| Crystal | Symmetry | Functional | Remark | Result |
|---|---|---|---|---|
| SnGe3O8 | Cmmm | r2SCAN meta-GGA | - | net magnetic moment 0.00 μB per formula unit |
| Pt2B | P63/mmc | r2SCAN meta-GGA | - | M_tot per f.u. 0.00 μB |
| monoclinic FeGaSi | C2/m, no. 12 | DFT (PBEsol) | - | total magnetic moment 0.33 μB/formula unit |
| trigonal ThOsI | P-3m1, no. 164 | r2SCAN+rVV10 | the magnetic order is undecided | magnetic moment 0.17 μB/formula unit |
| monoclinic C14H24N2NiO15P4 | C2/c, no. 15 | r2SCAN meta-GGA | another spin order may be lower | total spin moment per formula unit 2.00 μB |
| MnZr15O32 | P1 | PBE0 | the magnetic order is undecided | magnetic moment per formula unit 3.00 μB |
| B2 YCd | Pm-3m | r2SCAN meta-GGA | - | magnetic moment 0.00 μB per formula unit |
| fluorite-type mercury(II) fluoride | - | r2SCAN meta-GGA | - | magnetic moment 0.00 μB per formula unit |